First-principles data

DFT (r2SCAN) run on LaCuHf2N4 [Cmcm, #63], absolute temperature 600 K finished: median phonon mean free path for heat conduction = 7.2 nm, median heat-carrier speed = 2.8 km/s, median heat-carrier lifetime = 2.8 ps
DFT (r2SCAN) run on YWN3 [R3c], at 300 K finished: median phonon mean free path for heat conduction = 38 nm, median heat-carrier speed = 3.3 km/s, median heat-carrier lifetime = 9.8 ps